First-principles data

## Al5CoPt in Cm
MACE-MPA-0 (machine-learned potential) results
lowest Γ-point phonon frequency excluding acoustic modes (imaginary reported as negative): 64.35 cm⁻¹

## Cu8Si in I4/mmm
r2SCAN results
intraband plasma frequency: 7.30 eV
root-mean-square Fermi velocity: 9.10 ×10⁵ m/s
figure of merit ρ0λ: 8.71 ×10⁻¹⁶ Ω m²
ωp,min: 7.12 eV
maximum plasma frequency: 7.63 eV
best-axis ρλ: 7.86 ×10⁻¹⁶ Ω m²

## CNbSe2Ta in P3m1
rev-vdW-DF2 results
calculated electronic band gap: 0.00 eV

## HO12P4Sm in P-1
r2SCAN results
remark: 4f levels left out
E_hull: 0.0 meV per atom
calculated density: 3.35 g/cm³

## Ba2Mg4AgIn3 in P-4m2
r2SCAN results
electronic DOS at the Fermi energy: 0.47 per eV per atom

## Ba2F8Hf in Cm
r2SCAN results
shear modulus G: 27.2 GPa
elastic modulus: 69.8 GPa
Poisson's ratio ν: 0.28
calculated density: 5.92 g/cm³
B: 46.9 GPa
universal anisotropy: 2.9

## C4GeMoW2 in P3m1
HSE06 results
lowest Γ-point phonon frequency excluding acoustic modes (imaginary reported as negative): 48.98 cm⁻¹

## AlNaO7P2 in P2_1/c
r2SCAN results
B/G: 1.54
longitudinal sound velocity: 7.70 km/s
transverse acoustic velocity: 4.55 km/s
average sound velocity: 5.04 km/s
T_Debye: 676 K
glass limit of κ_lat: 1.9 W m⁻¹ K⁻¹

## BaPbRh in Pnma
r2SCAN+rVV10, with independent particles results
extinction coefficient k of the film at 248 nm: 1.99
real part of the film's complex refractive index at 248 nm: 1.52

## C4H12AlF5N10 in Fdd2
r2SCAN+rVV10 results
valence-band separation Ev1 − Ev2: 0.00 eV

## AgBaSb in P6_3/mmc, n-type carriers
r2SCAN + SOC results
remark: The undoped crystal's own electrons and holes change the coefficient by 10 μV/K or more up to 10¹⁸ per cm³ at 300 K, up to 10¹⁹ at 600 K and up to 10²⁰ at 900 K, and the second set's often at heavier doping and lower temperature too. Those values, of which some even have their sign reversed, hang on the gap, and on giving electrons and holes the same relaxation time. r2SCAN usually makes a gap too narrow. HSE06 gives these bands a gap of 0.33 eV
thermopower at 900 K for a doping level of 1e+18 cm⁻³: 9 uV/K
thermopower at 900 K for a doping level of 1e+19 cm⁻³: -50 uV/K
thermopower at 900 K for a doping level of 1e+20 cm⁻³: -233 uV/K
thermopower at 900 K for a doping level of 1e+21 cm⁻³: -129 uV/K

## ZnMnSe2 in R3m
r2SCAN results
volume: 23.9 Å³ per atom

## chalcopyrite As2BeSi, T = 600 K
r2SCAN results
κL along a: 49 W m⁻¹ K⁻¹
lattice thermal conductivity along the b axis: 49 W m⁻¹ K⁻¹
LTC along the c-axis: 49 W m⁻¹ K⁻¹

## zinc tin oxide glass (Sn/(Zn+Sn) = 0.2)
r2SCAN with HSE06's shift results
remark: a learned potential made the glass
index of refraction (n) for 633 nm light: 2.076

## In2La3Mg in P-3m1
r2SCAN results
λe-ph: 0.46
relative contribution of the three lowest phonon branches to λ: 27 %
superconducting transition temperature: 0.31 K
anisotropic Tc: 0.35 K
Tc (McMillan): 0.38 K
critical temperature Tc estimated with the Allen–Dynes equation: 0.39 K

## P42/mbc SeO2(100) on P63mc GaN(11-20)
r2SCAN+rVV10 with HSE06 band edges results
valence-band offset (SeO2 minus GaN): -2.53 eV
conduction-band offset (SeO2 minus GaN): -0.711 eV

## NiPSb in P2_13
r2SCAN results
NN Ni–P separation: 2.32 Å
NN Sb–P separation: 2.53 Å

## AuNSn3 in Pm-3m
MACE-MPA-0 (machine-learned potential) results
volume: 20.4 Å³ per atom

## BaCo4P4Y in P4/mmm
r2SCAN results
remark: metallic, and in good metals electrons carry most of the heat
B/G: 1.49
longitudinal sound velocity: 5.70 km/s
transverse acoustic velocity: 3.39 km/s
average sound velocity: 3.75 km/s
T_Debye: 444 K
glass limit of κ_lat: 1.1 W m⁻¹ K⁻¹

## C22H26F6N6O8PtS2 in P-1
r2SCAN+rVV10 results
volume: 9.9 Å³ per atom

## ErPdSb in F-43m
r2SCAN results
incompressibility: 100 GPa

## C2CoNa2O6 in P-1
HSE06 results
calculated smallest direct gap: 4.82 eV

## Ag2RbSc3Te6 in C2/m
r2SCAN+rVV10 results
Rb 4p PDOS per atom integrated over occupied states: 6.0
centroid of the occupied Rb 4p PDOS (E_VBM = 0): -12.18 eV
Ag 4d PDOS per atom integrated over occupied states: 9.9
centroid of the occupied Ag 4d PDOS (E_VBM = 0): -4.62 eV
Sc 3d PDOS per atom integrated over occupied states: 1.7
centroid of the occupied Sc 3d PDOS (E_VBM = 0): -2.56 eV

## Sc2MgIr3 in P-3m1
r2SCAN results
volume: 15.9 Å³ per atom

## Co5FePt6 in Immm
r2SCAN results
E_f: -0.18 eV/atom

## Ge2S6Si in Ibam
r2SCAN results
slope of Eg versus pressure: 54.0 meV/GPa
calculated V(dE_g/dV): -1.55 eV
B: 28.7 GPa

## CdHgS2 in Pna21, +1.5% biaxial strain in the (001) plane
HSE06 results
calculated electronic band gap: 1.29 eV

## antiperovskite Ca3BiN in Pm-3m, temperature: 300, grain: 50, mass of: Bi, mass: 118.7
Boltzmann equation in r2SCAN, with Bi's mass set to 118.7 results
average lattice thermal conductivity at 300 K for a grain size of 50 nm (BTE, r2SCAN, atomic mass of one element modified): 4.36 W m⁻¹ K⁻¹

## CrF8In2Sr in P-1
r2SCAN+U results
hole effective mass mh* at 8° from [010]: 14 m_e
mh* (10° from a*): 20 m_e

## Y2Fe3B6 in Cmmm
r2SCAN results
average atomic basin volume of yttrium from Bader analysis: 12.9 Å^3
average atomic basin volume of iron from Bader analysis: 11.3 Å^3
average atomic basin volume of boron from Bader analysis: 9.8 Å^3

## Ce2LiPuS5 in Cmc2_1
r2SCAN results
E_hull: 51 meV per atom
E_coh per atom: 5.21 eV/atom
calculated density: 5.68 g/cm³
formation energy per atom including spin-orbit coupling: -2.147 eV/atom

## LaSe5SnSr2 in Cmc2_1
r2SCAN+rVV10 results
Vzz at the La nucleus: -3.61 ×10²¹ V/m²
quadrupole asymmetry parameter for lanthanum: 0.78
magnitude of CQ(La): 18.0 MHz
highest-frequency La NQR line: 3.60 MHz
Vzz at the Sn nucleus: 15.1 ×10²¹ V/m²
quadrupole asymmetry parameter for tin: 0.94